Crystal & Space group & Case & Method & Remark & Result \\
\hline
CdTaTi$_2$ & Fm-3m & - & MACE-MPA-0 (machine-learned potential) & - & lowest optical phonon frequency at Γ (imaginary shown as negative) 126.3 cm-1 \\
Cr2OSBr2 & Pmmn & at 1 GPa & rVV10 & - & max. atomic spin moment m$_s$ 2.681 μ_B \\
Ac$_4$AuLiO$_8$ & Cmmm & - & HSE & - & calculated band gap 2.97 eV \\
α-tin(II) pyrophosphate & - & - & r²SCAN & has imaginary modes & ε$_{inf}$ 3.37; refraction index 1.84; birefringence Δn 0.040; electronic zero-frequency reflectivity R(0) 0.087; optical polarizability 17.9 Å³ per formula unit; ω$_{LO}$,max 1206 cm-1 \\
DySe$_2$Tl & R-3m & - & r²SCAN+rVV10 & - & average on-site force constant of Tl 26 N/m; average on-site force constant of Dy 117 N/m; average on-site force constant of Se 85 N/m \\
I$_4$Li$_2$Pb & C2/m & - & r²SCAN+rVV10 & - & per-atom electron population of the occupied Pb(6s) states 2.0; barycentre of the filled part of the Pb 6s band referenced to the valence band edge E$_v$ -6.91 eV; per-atom electron population of the occupied Pb(6p) states 1.6; per-atom electron population of the occupied I(5p) states 5.5; barycentre of the filled part of the I 5p band referenced to the valence band edge E$_v$ -1.53 eV \\
BiCl$_8$O$_2$W$_2$ & P-1 & - & r²SCAN+U+rVV10 & - & E$_{hull}$ 22 meV/atom; density 4.65 g/cc \\
CuGaS$_4$Sn & I-4 & - & r²SCAN & - & principal component of the electric field gradient at the copper site 1.38 ×10²¹ V/m²; quadrupole asymmetry parameter for copper 0.00; absolute value of eQV_zz/h at the copper nucleus 7.33 MHz; highest nuclear quadrupole resonance frequency of copper 3.66 MHz; principal component of the electric field gradient at the gallium site 0.097 ×10²¹ V/m²; quadrupole asymmetry parameter for gallium 0.00 \\